DFT results

At the r2SCAN level, L10 iron palladium shows a theoretical (BH)_max (r²SCAN) of 444 kJ/m³ and a r2SCAN saturation magnetization μ_0M_s of 1.49 T.